At the r²SCAN+U+rVV10 level, triclinic RbCr<sub>2</sub>F<sub>12</sub> [P1] shows a nearest-neighbour Cr–F distance of 1.71 angstrom and a nearest-neighbour Rb–F distance of 2.87 angstrom.

According to r²SCAN+rVV10, monoclinic Ba<sub>3</sub>Sr<sub>2</sub>Ir [C2/c] has a nearest-neighbour Sr–Ir distance of 2.97 angstrom and a nearest-neighbour Ba–Ir distance of 3.00 angstrom.

According to r²SCAN+rVV10, WTe2I [Pmmn] has a nearest-neighbour W–Te distance of 2.71 angstrom and a NN I–I separation of 3.10 angstrom.

According to DFT-r2SCAN, La3TiP5 [P63/mcm] has a nearest-neighbour Ti–P distance of 2.54 angstrom, a NN P–P separation of 2.89 angstrom and a nearest-neighbour La–P distance of 2.92 angstrom.

According to DFT-r2SCAN, tetragonal Y<sub>4</sub>Ni<sub>3</sub>RuSi<sub>4</sub> [P-4m2] has a nearest-neighbour Ni–Si distance of 2.35 angstrom, a nearest-neighbour Ru–Si distance of 2.40 angstrom, a nearest-neighbour Y–Ni distance of 2.89 angstrom and a nearest-neighbour Y–Si distance of 2.96 angstrom.

According to DFT-r2SCAN, trigonal K<sub>3</sub>Na<sub>2</sub>AlF<sub>9</sub> [P-3m1] has a nearest-neighbour Al–F distance of 1.81 angstrom, a nearest-neighbour Na–F distance of 2.18 angstrom and a nearest-neighbour K–F distance of 2.86 angstrom.

At the r²SCAN+rVV10 level, triclinic Zr(NH<sub>3</sub>)F<sub>4</sub> [P-1] shows a nearest-neighbour N–H distance of 1.02 angstrom, a nearest-neighbour H–F distance of 1.91 angstrom and a nearest-neighbour Zr–F distance of 1.97 angstrom.

According to DFT-r2SCAN, hexagonal YPt<sub>2</sub>Ga [P6<sub>3</sub>/mmc] has a nearest-neighbour Pt–Ga distance of 2.62 angstrom and a nearest-neighbour Y–Pt distance of 2.94 angstrom.

At the DFT-r2SCAN level, hexagonal Zr<sub>6</sub>BSb<sub>2</sub> [P-62m] shows a nearest-neighbour Zr–B distance of 2.56 angstrom and a nearest-neighbour Zr–Sb distance of 2.98 angstrom.

According to DFT-r2SCAN, Li2Yb5O4(BO3)3 [P21/m] has a nearest-neighbour B–O distance of 1.36 angstrom, a nearest-neighbour Li–O distance of 1.89 angstrom and a nearest-neighbour Yb–O distance of 2.15 angstrom.

According to DFT-r2SCAN, YPd5Sb [P4/mmm] has a nearest-neighbour Pd–Sb distance of 2.65 angstrom, a NN Pd–Pd separation of 2.90 angstrom and a nearest-neighbour Y–Pd distance of 2.90 angstrom.

According to r²SCAN+rVV10, C15H10F5NO [Cc] has a nearest-neighbour H–N distance of 1.02 angstrom, a nearest-neighbour C–H distance of 1.08 angstrom, a nearest-neighbour C–O distance of 1.23 angstrom, a nearest-neighbour C–F distance of 1.33 angstrom and a NN C–C separation of 1.38 angstrom.

According to DFT-r2SCAN, monazite samarium(III) phosphate has a nearest-neighbour P–O distance of 1.53 angstrom and a nearest-neighbour Sm–O distance of 2.40 angstrom.

According to DFT-r2SCAN, hexagonal Ba<sub>3</sub>TmRu<sub>2</sub>O<sub>9</sub> [P6<sub>3</sub>/mmc] has a nearest-neighbour Ru–O distance of 1.93 angstrom, a nearest-neighbour Tm–O distance of 2.18 angstrom and a nearest-neighbour Ba–O distance of 2.86 angstrom.

At the DFT-r2SCAN level, TiNiPtGa [I-4m2] shows a nearest-neighbour Ni–Ga distance of 2.66 angstrom, a nearest-neighbour Ti–Ni distance of 2.66 angstrom and a nearest-neighbour Ti–Pt distance of 2.66 angstrom.

According to DFT-r2SCAN, Li4ZrIrO6 [C2] has a nearest-neighbour Ir–O distance of 2.01 angstrom, a nearest-neighbour Li–O distance of 2.03 angstrom and a nearest-neighbour Zr–O distance of 2.09 angstrom.

According to DFT-r2SCAN, orthorhombic Cu<sub>3</sub>Si (tricopper silicide) [Cmcm] has a nearest-neighbour Cu–Si distance of 2.50 angstrom.

At the r²SCAN+rVV10 level, SrCoSi [P4/nmm] shows a nearest-neighbour Co–Si distance of 2.24 angstrom and a nearest-neighbour Sr–Si distance of 3.17 angstrom.

According to DFT-r2SCAN, ZnPtAsO6 [P-31c] has a nearest-neighbour As–O distance of 1.84 angstrom, a nearest-neighbour Pt–O distance of 1.97 angstrom and a nearest-neighbour Zn–O distance of 2.12 angstrom.

At the DFT-r2SCAN level, orthorhombic FeIr<sub>5</sub> [Amm2] shows a nearest-neighbour Fe–Ir distance of 2.66 angstrom and a NN Ir–Ir separation of 2.67 angstrom.

At the DFT-r2SCAN level, orthorhombic Sr<sub>3</sub>Zn<sub>2</sub>Sn<sub>7</sub> [Cmmm] shows a nearest-neighbour Zn–Sn distance of 2.61 angstrom and a nearest-neighbour Sr–Sn distance of 3.40 angstrom.

According to DFT-r2SCAN, monoclinic Na<sub>2</sub>Ce<sub>2</sub>CrS<sub>6</sub> [C2/m] has a nearest-neighbour Cr–S distance of 2.46 angstrom, a nearest-neighbour Ce–S distance of 2.76 angstrom and a nearest-neighbour Na–S distance of 2.86 angstrom.

At the DFT-r2SCAN level, orthorhombic RbNb<sub>3</sub>O<sub>6</sub>(TeO<sub>3</sub>)<sub>2</sub> [Pbcm] shows a nearest-neighbour Nb–O distance of 1.80 angstrom, a nearest-neighbour Te–O distance of 1.87 angstrom and a nearest-neighbour Rb–O distance of 2.97 angstrom.

According to DFT-r2SCAN, hexagonal Sc<sub>3</sub>Rh<sub>2</sub>PdGa<sub>3</sub> [P-62m] has a nearest-neighbour Pd–Ga distance of 2.59 angstrom, a nearest-neighbour Rh–Ga distance of 2.63 angstrom and a nearest-neighbour Sc–Rh distance of 2.77 angstrom.

According to DFT-r2SCAN, rhombohedral Sr<sub>2</sub>Mg<sub>3</sub>Cd [R-3m] has a NN Mg–Mg separation of 3.17 angstrom, a nearest-neighbour Mg–Cd distance of 3.18 angstrom and a nearest-neighbour Sr–Cd distance of 3.71 angstrom.

At the DFT-r2SCAN level, orthorhombic Ti<sub>3</sub>NiN [Cmcm] shows a nearest-neighbour Ti–N distance of 2.08 angstrom and a nearest-neighbour Ti–Ni distance of 2.49 angstrom.

At the DFT-r2SCAN level, CaSc2AlO [P4/mmm] shows a nearest-neighbour Sc–O distance of 2.22 angstrom, a nearest-neighbour Ca–O distance of 2.32 angstrom and a nearest-neighbour Ca–Al distance of 3.14 angstrom.

According to DFT-r2SCAN, monoclinic V<sub>3</sub>S<sub>4</sub> (trivanadium tetrasulfide) [C2/m] has a nearest-neighbour V–S distance of 2.38 angstrom.

At the DFT-r2SCAN level, orthorhombic FeNiAl<sub>5</sub> [Amm2] shows a nearest-neighbour Fe–Al distance of 2.33 angstrom and a nearest-neighbour Ni–Al distance of 2.41 angstrom.

At the DFT-r2SCAN level, cubic AgAl<sub>7</sub> [Fm-3m] shows a nearest-neighbour Ag–Al distance of 2.84 angstrom and a NN Al–Al separation of 2.84 angstrom.

At the DFT-r2SCAN level, tetragonal SrCaPd<sub>5</sub>Ge<sub>2</sub> [P4/mmm] shows a nearest-neighbour Pd–Ge distance of 2.44 angstrom, a NN Pd–Pd separation of 3.03 angstrom, a nearest-neighbour Sr–Pd distance of 3.03 angstrom and a nearest-neighbour Ca–Pd distance of 3.24 angstrom.

At the DFT-r2SCAN level, Hf3Ir2Zn [P4/mmm] shows a nearest-neighbour Hf–Ir distance of 2.81 angstrom and a nearest-neighbour Hf–Zn distance of 2.86 angstrom.